When SnLiIO6 [P312] is calculated with HSE06, the theoretical band gap E_g is 2.58 eV.